First-principles data

When rhombohedral AgGeAsS (No. 160) is calculated with r2SCAN, the net magnetic moment is 0.00 μB/formula unit. When Sc2Ni4AlGe3 (P-4m2) is calculated with r2SCAN, the net magnetic moment is 0.00 μB/formula unit. We ran r2SCAN+rVV10 on TlOCl (Aem2) and found that its net magnetic moment is 0.00 μB/formula unit. When AsSeI (P21/c) is calculated with r2SCAN+D4, the net magnetic moment is 0.00 μB/formula unit. We ran r2SCAN on orthorhombic Sc₆Fe₂Te (No. 71) and found that its net magnetic moment is 1.13 μB/formula unit. We ran r2SCAN on YSc4Hf (Amm2) and found that its net magnetic moment is 1.89 μB/formula unit. We ran optB86b-vdW on demicheleite-(Cl) (BiSCl) (Pnma) and found that its net magnetic moment is 0.00 μB/formula unit. We ran r2SCAN-L on ZrMn2Zn3 (P4/mmm) and found that its net magnetic moment is 0.00 μB/formula unit. When Nb5Re3 (Im-3m) is calculated with revTPSS, the net magnetic moment is 0.00 μB/formula unit. We ran r2SCAN+rVV10 on InAlCl4 (I41/a) and found that its net magnetic moment is 0.00 μB/formula unit. We ran rVV10 on rhombohedral TaMn₃S₈ (No. 166) (remark: another spin order may be lower) and found that its net magnetic moment is 8.00 μB/formula unit. When scheelite ThGeO₄ is calculated with r2SCAN, the net magnetic moment is 0.00 μB/formula unit. When ScZr2In (P4/mmm) is calculated with r2SCAN, the net magnetic moment is 0.00 μB/formula unit. We ran r2SCAN on triclinic Lu₂Se₃ (No. 2) and found that its net magnetic moment is 0.00 μB/formula unit. When cubic Er₂CuAl (No. 225) is calculated with r2SCAN+rVV10 (remark: 4f moments left out), the net magnetic moment is 0.00 μB/formula unit. We ran r2SCAN on orthorhombic FePt₃Ni₂ (No. 65) and found that its net magnetic moment is 6.36 μB/formula unit. We ran r2SCAN on tetragonal Sr₅Si₃F (No. 140) and found that its net magnetic moment is 0.97 μB/formula unit. We ran r2SCAN+rVV10 on FeB-type YbCu and found that its net magnetic moment is 0.00 μB/formula unit. We ran r2SCAN on Ba4GaON3 (Pbca) and found that its net magnetic moment is 0.00 μB/formula unit. We ran HSE06 on NiTa2O6 (P42/mnm) and found that its net magnetic moment is 0.00 μB/formula unit. We ran r2SCAN on NaHfTa6Bi (P4/nmm) and found that its net magnetic moment is 0.00 μB/formula unit. When orthorhombic MnV₂O₃ (No. 63) is calculated with r2SCAN, the net magnetic moment is 0.00 μB/formula unit. When cubic Cu₃In (No. 225) is calculated with r2SCAN+rVV10, the net magnetic moment is 0.00 μB/formula unit. When tetragonal U₂BC₂ (No. 139) is calculated with r2SCAN, the net magnetic moment is 0.00 μB/formula unit.